Pt$_{i}$ diffusion in diamond-cubic C (neutral) was studied in r2SCAN, where its 3D migration barrier equals 4.66 eV.
Within HSE06, CdIn$_{2}$SiO$_{6}$ (space group R3) is found to have a calculated E$_{g}$^dir of 3.260 eV.
Within r2SCAN, BaSc$_{2}$F$_{8}$ (space group C2) is found to have an abs(C$_{Q}$) for Sc of 9.57 MHz and a maximum scandium nuclear quadrupole resonance (NQR) frequency of 1.90 MHz.
Within r²SCAN+D3(BJ), an ultrathin sheet of V$_{2}$SnPt$_{2}$Se$_{10}$ (space group Cm) (number of layers: 2) is found to have a cleavage energy of 0.44 J/m2.